Simulation summary

Formula & Symmetry & Theory & Unit-cell volume [Å³] & Number of atoms in the cell \\
\hline
ordered Sn$_{0.25}$Si$_{0.5}$Ge$_{0.25}$O$_{2}$ & C2 & MACE-MPA-0+D3(BJ) (machine-learned potential) & 365.9 & 24 \\